{"compound": "quadruple perovskite CaCu3Mn4O12", "space_group": "Im-3", "method": "DFT (r2SCAN)", "saturation magnetization [T]": 0.57}
{"compound": "triclinic C14H12CoN2O10", "space_group": "P-1", "method": "r²SCAN+rVV10", "saturation magnetization [T]": 0.099}
{"compound": "triclinic Mn12O17F7", "space_group": "P1", "method": "r²SCAN+U", "saturation magnetization [T]": 1.37, "degree of spin polarisation at the Fermi energy [%]": 100}
{"compound": "monoclinic Rb3K2IrO6", "space_group": "C2/m", "method": "DFT (r2SCAN)", "saturation magnetization [T]": 0.11, "degree of spin polarisation at the Fermi energy [%]": 100}
{"compound": "LaMnGa6", "space_group": "P4/mmm", "method": "DFT (r2SCAN)", "saturation magnetization [T]": 0.24, "degree of spin polarisation at the Fermi energy [%]": -13}
{"compound": "rhombohedral FrRu2O8", "space_group": "R-3m", "method": "DFT (r2SCAN)", "saturation magnetization [T]": 0.055, "degree of spin polarisation at the Fermi energy [%]": 100}
{"compound": "orthorhombic MoBr4", "space_group": "Cmc21", "method": "r²SCAN+U+rVV10", "saturation magnetization [T]": 0.16}
{"compound": "tetragonal Mn4Ir2GaSi", "space_group": "P-4m2", "method": "DFT (r2SCAN)", "saturation magnetization [T]": 0.10, "degree of spin polarisation at the Fermi energy [%]": 78}
{"compound": "triclinic CuCdCl4·4H2O", "space_group": "P-1", "method": "r²SCAN+U+rVV10", "saturation magnetization [T]": 0.053}
{"compound": "monoclinic Cs2Cu(SO4)2·6H2O", "space_group": "P21/c", "method": "DFT (r2SCAN)", "saturation magnetization [T]": 0.032}
{"compound": "monoclinic Pb4EuSb3O13", "space_group": "Cm", "method": "DFT (r2SCAN)", "saturation magnetization [T]": 0.22}
{"compound": "tetragonal Fe3Al", "space_group": "I4/mmm", "method": "DFT (r2SCAN)", "saturation magnetization [T]": 1.78, "degree of spin polarisation at the Fermi energy [%]": -28, "measured": "Fe3Al (phase not stated): saturation magnetisation 1.4 T (13 wt% Al)"}
{"compound": "monoclinic CeP7", "space_group": "P21/c", "method": "DFT (r2SCAN)", "saturation magnetization [T]": 0.036}
{"compound": "tetragonal Hf2CoRu5B2", "space_group": "P4/mbm", "method": "DFT (r2SCAN)", "saturation magnetization [T]": 0.28, "degree of spin polarisation at the Fermi energy [%]": 8}
{"compound": "rhombohedral Ba2Pd2Al", "space_group": "R-3m", "method": "r²SCAN+rVV10", "saturation magnetization [T]": 0.056, "degree of spin polarisation at the Fermi energy [%]": 14}
{"compound": "orthorhombic Eu3In2P4", "space_group": "Pnnm", "method": "r²SCAN+rVV10", "saturation magnetization [T]": 1.10, "degree of spin polarisation at the Fermi energy [%]": 71}